[r2SCAN+SOC] PdNi2Al [P4/mmm, #123]: magnetic moment = 0.21 μ_B/atom
[r2SCAN+rVV10] monoclinic CuAl(11-2)/tetragonal NbAs(001) junction: minimum interfacial distance = 2.46 Å
[r2SCAN meta-GGA] Tb3Si2S8I [C2/c, #15], (110) face, terminated by I over Tb: displacement of surface iodine atoms away from the middle of the slab = 0.66 Å
[r2SCAN + spin-orbit coupling] Cs3V5O14 [P31m, #157]: spin splitting of the valence band = 0.00 meV, spin splitting of the conduction band = 0.00 meV
[PBEsol+DMFT] CaLaIrNi [Amm2, #38]: largest screened d-shell local moment in the paramagnetic phase = 0.093 μB, largest equal-time local magnetic moment of any d shell = 0.965 μB, m*/m_band = 1.205
[AMSET without the carriers' screening of phonons (r2SCAN's bands fitted to HSE06's, with spin-orbit coupling)] CuCdAlTe3 [Cm, #8]: fraction of hole scattering due to polar phonons in the pure crystal at 600 K = 93 %, AMSET p-type PF_best/PF_worst at 600 K and the optimal doping for the best axis = 3.6, maximum p-type power factor along the best axis at 600 K from AMSET = 25.6 μW/(cm K²), AMSET electrical conductivity at 600 K for a hole concentration of 10¹⁹ cm⁻³ = 53 S/cm, hole mobility at p = 10¹⁹ cm⁻³ and 600 K (AMSET) = 33 cm²/Vs
[r2SCAN + spin-orbit coupling] Tl(SO4)(OH) [P1, #1]: spin splitting of the valence band = 9 meV, valence-band spin-splitting strength α_v = 0.06 eV Å, spin splitting of the conduction band = 0.00 meV
[r2SCAN+rVV10] BaPb2(CO3)2F2 [R-3m, #166]: electric field gradient V_zz at C = 3.06 ×10²¹ V/m², C-site field-gradient asymmetry parameter = 0.00, electric field gradient V_zz at O = 10.8 ×10²¹ V/m², O-site field-gradient asymmetry parameter = 0.71, magnitude of the O quadrupole coupling constant = 6.69 MHz, position of the highest-frequency peak in the oxygen NQR spectrum = 1.86 MHz
[r2SCAN meta-GGA] Y4Al4O11 [Pm, #6], Ca replacing Y (site 1 of 4), 1 out of 8: calculated E_LUMO − E_HOMO = 0.000 eV
[r2SCAN with HSE06 band edges] Be on top of Ge(001): n-type SBH = 0.684 eV, p-type SBH = -0.0310 eV
[r2SCAN meta-GGA] CuMgInTe3 [Cm, #8]: phononic thermal conductivity κ_ph parallel to the crystallographic a axis at room temperature from the BTE at the r2SCAN level = 5.74 W m-1 K-1, b-axis κ_l at room temperature obtained by solving the BTE with the r²SCAN functional = 7.33 W m-1 K-1, phonon thermal conductivity along the c axis at room temperature from r2SCAN Boltzmann transport calculations = 5.64 W m-1 K-1, phonon mean free path at 50% cumulative lattice thermal conductivity at room temperature (BTE, r2SCAN) = 109.2 nm, direction-averaged phonon thermal conductivity of the isotopically pure crystal at room temperature from the Boltzmann transport equation with r2SCAN = 6.39 W m-1 K-1, fractional four-phonon contribution to the inverse lifetime of heat-carrying phonons at room temperature from Boltzmann transport theory at the r2SCAN level = 17.8 %
[r2SCAN + spin-orbit coupling] Rb2KHoF6 [Fm-3m, #225], mobile electrons: S (600 K, doping 1e+18 cm⁻³) = -502 μV K⁻¹, S (600 K, doping 1e+19 cm⁻³) = -306 μV K⁻¹, S (600 K, doping 1e+20 cm⁻³) = -130 μV K⁻¹
[r2SCAN meta-GGA] ordered Ba0.5Sr0.5PdIn [P-3m1, #164]: average Bader volume of Ba = 29.6 Å3, average Bader volume of Sr = 19.8 Å3, average Bader volume of Pd = 31.6 Å3, average Bader volume of In = 29.4 Å3
[PBEsol+U] Cu2InAlO4 [P2/m], -0.5% biaxial strain in the (100) plane: calculated smallest valence-to-conduction band gap at the same k-point = 1.386 eV
[r2SCAN+rVV10 with HSE06 band edges] BaHgSe2 [Pmc2_1, #26], Li replacing Hg, 2b (0.5 0.14 0.51), allowed μ_i giving the lowest defect E_form: formation energy E_f of the defect with charge +1 for a Fermi level at the top of the valence band = 0.40 eV, formation energy E_f of the defect with charge 0 for a Fermi level at the top of the valence band = 0.76 eV, formation energy E_f of the defect with charge -1 for a Fermi level at the top of the valence band = 1.21 eV
[SevenNet-l3i5 (machine-learned potential)] SrRhF6 [R-3]: single-crystal elastic constant C44 = 21.85 GPa, ν_VRH = 0.197, longitudinal sound speed in the polycrystalline material = 2.804 km/s, isotropic aggregate V_S = 1.722 km/s, Debye temperature from elastic constants = 221.2 K
[time-dependent r2SCAN] ordered ZrGe0.5Si1.5 [C222_1, #20]: main peak position of the TDDFT energy-loss function = 18.5 eV
[r2SCAN meta-GGA] La2NiCuGe4 [Amm2, #38], (100) face, terminated by LaNiGe2 over LaCuGe2: vacuum work function = 3.79 eV
[r2SCAN+rVV10] C35H33NO4S [P1, #1]: average Bader volume of C = 10.4 Å3, average Bader volume of H = 6.4 Å3, average Bader volume of O = 18.3 Å3, average Bader volume of N = 11.4 Å3, average Bader volume of S = 5.5 Å3
[DFT (PBEsol)] MgSnGeO4 [Pnma, #62]: calculated smallest valence-to-conduction band separation at the same k-point = 3.04 eV
[r2SCAN+rVV10] CaSn2As2 [R-3m, #166]: α_s (opaque sample) = 53 %, daylight transmittance of a 10 nm film = 23 %, energy width ΔE of the hyperbolic window = 0.00 eV, average interband ε₂ between 800 and 2500 nm = 9.1
[r2SCAN meta-GGA] Ca3Ag2Ga [Cmmm]: mean atomic volume = 24.7 Å^3/atom
[r2SCAN+D3(BJ)] InSbSeTe2 [R-3m], sheet, 1 layer: energy of cleavage = 0.30 J/m2
[r2SCAN meta-GGA] La6Zn5Si [Cmmm]: modulus of elasticity in shear = 26.7 GPa, Young's modulus (Y) = 68.3 GPa, transverse contraction ratio = 0.28, D_calc = 6.25 g/cm³, bulk modulus = 51.8 GPa, A_U = 0.43
[r2SCAN meta-GGA] Pt2Cu3Au3 [Immm, #71]: Pt 5d projected DOS at the Fermi level (states/eV per Pt atom) = 0.51, Cu 3d projected DOS at the Fermi level (states/eV per Cu atom) = 0.15, Au 5d projected DOS at the Fermi level (states/eV per Au atom) = 0.14
[r2SCAN+rVV10] amorphous germanium-tellurium-selenium (35 at.% Ge, 44 at.% Te and 21 at.% Se) (remark: a learned potential made the glass; its conductivities tend to be high): amorphous limit of thermal conductivity (Cahill–Pohl) at room temperature = 0.27 W m-1 K-1, high-temperature limit of the Cahill-Pohl minimum thermal conductivity = 0.27 W m-1 K-1, longitudinal sound speed c_L = 2.32 km/s, shear-wave velocity V_S = 1.29 km/s
[r2SCAN meta-GGA] Fr2RaNb2O7 [C2/m, #12]: enthalpy of formation = -2.75 eV per atom
[SevenNet-l3i5 (machine-learned potential)] VZnCd2Pb3 [C2/m] (remark: not the ground state): Voigt–Reuss–Hill shear modulus = 9.55 GPa, Young's modulus E in the Hill approximation = 26.40 GPa, ν_VRH = 0.382, longitudinal sound speed in the polycrystalline material = 2.404 km/s, isotropic aggregate V_S = 1.051 km/s, Debye temperature from elastic constants = 118.6 K
[DFT (PBEsol)] Sc2S3 [C2/m, #12]: calculated energy gap = 0.75 eV; vs lab value: Sc2S3 (Fddd): band gap 2.78 eV
[r2SCAN+U] Cr2OsO6 [P42/mnm]: enthalpy of formation = -1.88 eV per atom
[DFT-LDA] Ti8Al4CN3 [P-3m1, #164], O replacing N (site 2 of 2), 11.1% O-doped: electronic density of states near the Fermi level (within about 0.4 eV) = 0.447 states/eV per atom
[r2SCAN meta-GGA] Ba6Pd2P [Pnnm]: closest Ba–P contact distance = 3.17 Å, closest Ba–Pd contact distance = 3.21 Å